When cubic Sc3AlO (Pm-3m, no. 221) is calculated with PBEsol, the volume is 16.3 Å³/atom.
When rhombohedral LiLuC2O6 (R-3, no. 148) (+2.4% uniaxial deformation along [0001]) is calculated with r2SCAN, the energy relative to the unstrained cell is 1.549 meV/atom and the uniaxial stress, positive in tension is 1.970 GPa.
When tetragonal La2TiZnAs2O2 (P-4m2, no. 115) is calculated with r2SCAN + spin-orbit coupling, the orbital moments (spins along a, Ti) is -0.019 μB.
We ran r2SCAN on tetragonal Sr2Mg4Sn3Ge (P-4m2, no. 115) and found that its field gradient Vzz (Sr) is 1.65 ×10²¹ V/m², its field gradient's asymmetry (Sr) is 0.22, its quadrupole coupling size (Sr) is 12.2 MHz, its highest NQR line (Sr) is 2.02 MHz, its field gradient Vzz (Ge) is -14.9 ×10²¹ V/m² and its field gradient's asymmetry (Ge) is 0.00.
We ran r2SCAN+rVV10 on RbAgUSe3 (Cmcm) and found that its field gradient Vzz (Rb) is 1.53 ×10²¹ V/m², its field gradient's asymmetry (Rb) is 0.01, its quadrupole coupling size (Rb) is 4.95 MHz, its highest NQR line (Rb) is 2.47 MHz, its field gradient Vzz (Ag) is -3.35 ×10²¹ V/m² and its field gradient's asymmetry (Ag) is 0.19.
When trigonal TaNb3TiN5 (P3m1, no. 156) is calculated with TM, the volume is 10.6 Å³/atom.
When hole transport in orthorhombic IOF3 (P212121, no. 19) is calculated with HSE06 + spin-orbit coupling, the highest power factor over relaxation time (300 K) is 5.3 ×10¹⁰ W/(m K² s), the highest power factor over relaxation time (600 K) is 13 ×10¹⁰ W/(m K² s) and the highest power factor over relaxation time (900 K) is 19 ×10¹⁰ W/(m K² s).
When monoclinic MgCrO4 (C2/m, no. 12) is calculated with r2SCAN, the gap slope with pressure is -2.2 meV/GPa, the computed gap slope with log volume is 0.21 eV, the computed least direct gap slope with log volume is 0.21 eV and the hydrostatic bulk modulus is 95.9 GPa.
We ran r2SCAN on the (10-10) surface of α-Tl (Tl termination above Tl) and found that its work function is 3.61 eV. In experiments on Tl (P63/mmc), the work function is 3.84 eV (contact potential difference).
When tetragonal Sc2RuAl4Ge2 (I4/mmm, no. 139) is calculated with r2SCAN, the interband ε2 (0.5 eV) is 40, the interband ε2 (0.75 eV) is 26, the interband ε2 (1 eV) is 26, the interband ε2 (1.25 eV) is 18, the interband ε2 (1.5 eV) is 17 and the interband ε2 (2 eV) is 15.
When the (130) surface of Lu2Ir5B4 (Fmmm) is calculated with r2SCAN, the surface energy is 2.13 J/m2.
We ran r2SCAN+DMFT at 600 K with a fixed double counting, paramagnetic on MAX-phase Mn2GaC (double counting: fixed, kelvin: 600) and found that its paramagnet's gap by DMFT is 0.0 eV and its largest instantaneous local moment along one axis by DMFT is 2.38 μB.
We ran r2SCAN + spin-orbit coupling on monoclinic Al2O3 (P21/c, no. 14) and found that its valence spin splitting is 0.00 meV, its valence spin splitting coefficient α is 0.00 eV Å, its conduction spin splitting is 0.00 meV and its conduction spin splitting coefficient α is 0.00 eV Å.
We ran r2SCAN on tetragonal CaPd2Sb2 (I4/mmm, no. 139) and found that its volume is 22.9 Å³/atom.
When tetragonal CuGaAl6 (P4/mmm, no. 123) is calculated with r2SCAN, the nearest neighbours (Al–Al) is 2.72 Å, the nearest neighbours (Cu–Al) is 2.72 Å and the nearest neighbours (Ga–Al) is 2.79 Å.
When He_i migration in monoclinic InGaZnO4 (P2/m, no. 10) (ordered crystalline, neutral) is calculated with HSE06, the migration barrier (along [0 1 0]) is 1.10 eV.